| compound | symmetry | system | theory | result |
|---|---|---|---|---|
| Ca2(Se2O5)(SeO3) | #2 | lithium replacing calcium, most favourable growth environment for this defect, position 2i, (x, y, z) = (0.21, 0.34, 0.04) | r2SCAN with HSE06 band edges | formation energy with Fermi level at valence band top (charge +1) 1.02 eV; formation energy with Fermi level at valence band top (charge 0) 1.41 eV; formation energy with Fermi level at valence band top (charge -1) 2.85 eV |
| TaVSn2 | Imm2 | - | HSEsol | volume 20.8 Å³/atom |
| SrLaIn6 | #25 | - | DFT (r2SCAN) | plasma frequency 3.83 eV; rms Fermi velocity 6.21 ×10⁵ m/s; resistivity times mean free path 22.7 ×10⁻¹⁶ Ω m²; lowest plasma frequency 2.58 eV; highest plasma frequency 4.56 eV; resistivity times mean free path along best axis 17.4 ×10⁻¹⁶ Ω m² |
| LaAuIn | #189 | - | PBEsol + SOC | plasma energy 2.6 eV; root mean square Fermi speed 0.37 ×10⁶ m/s; states of both spins at Fermi level 0.45 per eV per atom; electron phonon coupling lambda 0.26; transport electron phonon coupling 0.28; phonon energy below which half of the transport coupling lies 9.5 meV |